compound; symmetry; functional; result
tetragonal intermetallic Y5Mg4Cu; P4/mmm, No. 123; DFT-r2SCAN; "saturation magnetization 0.035 T; spin polarization P at the Fermi energy 8 %"
monoclinic francium uranium fluoride Fr3UF7; Cm, No. 8; r²SCAN+U; saturation magnetization 0.084 T
orthorhombic cobalt nickel boride CoNiB; Fdd2, No. 43; DFT-r2SCAN; "saturation magnetization 0.19 T; spin polarization P at the Fermi energy -24 %"
FeNiRh4In2; P4/mmm; DFT-r2SCAN; saturation magnetization 0.63 T
trigonal MgNi(OH)2Cl2; P3m1, No. 156; r²SCAN+U+rVV10; saturation magnetization 0.24 T
alpha-Sr2VO4; -; DFT-r2SCAN; "saturation magnetization 0.13 T; spin polarization P at the Fermi energy 99 %"
monoclinic YMn2BC; Cm, No. 8; DFT-r2SCAN; "saturation magnetization 0.20 T; spin polarization P at the Fermi energy 5 %"
orthorhombic cesium copper plutonium sulfide CsCuPuS3; Cmcm, No. 63; r²SCAN+rVV10; saturation magnetization 0.30 T